Computed values

At the r2SCAN level, Mg3PdAu4 (space group P4/mmm) shows an energy above hull of 43 meV/atom, a cohesive energy of 3.39 eV/atom, a states at Fermi level of 0.29 per eV per atom, an unenhanced Sommerfeld coefficient of 5.60 mJ/(mol K²), a density of 11.83 g/cm³ and a formation energy with spin-orbit coupling of -0.536 eV/atom.
At the r2SCAN level, Zr2Zn3Al3 (space group Pmmm) shows an energy above hull of 0.0 meV/atom, a cohesive energy of 3.81 eV/atom, a states at Fermi level of 0.28 per eV per atom, an unenhanced Sommerfeld coefficient of 5.20 mJ/(mol K²) and a density of 5.74 g/cm³.
At the r2SCAN level, Mg5Ag2 (space group C2/c) shows an energy above hull of 29 meV/atom, a cohesive energy of 2.16 eV/atom, a states at Fermi level of 0.30 per eV per atom, an unenhanced Sommerfeld coefficient of 5.04 mJ/(mol K²) and a density of 4.02 g/cm³.
According to r2SCAN, Au6Zn2In (space group C2/m) has an energy above hull of 81 meV/atom, a cohesive energy of 2.98 eV/atom, a states at Fermi level of 0.28 per eV per atom, an unenhanced Sommerfeld coefficient of 6.03 mJ/(mol K²), a density of 13.76 g/cm³ and a formation energy with spin-orbit coupling of -0.108 eV/atom.